First-principles data

## Bi2Mg4O9 (P-3c1), interstitial Bi, in equilibrium with the phases into which the crystal would decompose
r2SCAN with HSE06 band edges results
remark: further charges may be stable
ΔH_f (E_F = E_VBM + E_g/2): 1.94 eV

## RuGeSi (P4/nmm), (001) surface, 16.1 Å film
mBEEF results
electron work function: 5.01 eV

## Ca2NbWO6 (P21/c), for T = 300 K
r2SCAN+U results
50% thermal conductivity accumulation frequency: 71 cm⁻¹
90% thermal conductivity accumulation frequency: 191 cm⁻¹

## m-hafnium oxide, titanium-lithium pair (Ti_Hf–Li_i)
DFT-HSE06 results
remark: shallow levels aren't counted
upper limit of the stable charge-state range: 2 e
min. stable charge state: -1 e

## AgCuInGaTe4 (I-4)
r2SCAN+rVV10 shifted to the HSE06 gap results
refractive index in the long-wavelength limit: 3.12
ε_∞: 9.76
real part of the complex refractive index at 589 nm: 3.88
optical anisotropy Δn in the long-wavelength limit: 0.035
birefringence Δn at 589 nm: 0.019
direct absorption edge (α = 1 μm⁻¹): 1.18 eV

## Sr2SmSbO6 (P21/c), vacancy on the oxygen sublattice (V_O), Wyckoff 4e, x = 0.18, y = 0.03, z = 0.27
r2SCAN with HSE06 band edges results
remark: further charges may be stable
unpaired-spin count for q = +2: 0.00
unpaired-spin count for q = +1: 1
unpaired-spin count for q = 0: 0.00

## BaCa2MgPt (P4/mmm)
DFT-r2SCAN results
calculated fundamental gap including spin–orbit effects: 0.00 eV

## Zr2NiIr (Amm2), recoil-free γ-ray resonance absorption by iridium-193
DFT-r2SCAN results
Ir isomer shift δ (vs. Ir metal): 2.34 mm/s

## Sc14MgZr (Amm2)
DFT-r2SCAN results
Drude plasma frequency: 0.96 eV
square root of the mean-square Fermi velocity: 1.03 ×10⁵ m/s
λ × ρ_0: 59.6 ×10⁻¹⁶ Ω m²
lowest plasma frequency ω_p: 0.89 eV
Drude plasma energy (maximum over directions): 1.04 eV
ρλ product along the best axis: 50.4 ×10⁻¹⁶ Ω m²

## Mg2CoSi2 (C2/m)
DFT-r2SCAN results
shear modulus G: 56.9 GPa
elastic modulus: 144 GPa
Poisson's ratio: 0.26
crystal density: 3.50 g/cm^3
bulk modulus −V(∂P/∂V): 100 GPa
Ranganathan–Ostoja-Starzewski anisotropy index: 0.28

## Na3TbY2Te6 (C2/m)
DFT-HSE06 results
remark: 4f levels left out
calculated direct gap E_g^dir: 2.46 eV
calculated fundamental gap including spin–orbit effects: 1.51 eV
calculated smallest direct gap including spin–orbit coupling (SOC): 2.33 eV

## rubidium aluminate (Fd-3m), hole carriers
r2SCAN with spin–orbit coupling results
maximum power factor per unit relaxation time (PF/τ) at 300 K: 36 ×10¹⁰ W/(m K² s)
maximum power factor per unit relaxation time (PF/τ) at 600 K: 57 ×10¹⁰ W/(m K² s)
maximum power factor per unit relaxation time (PF/τ) at 900 K: 66 ×10¹⁰ W/(m K² s)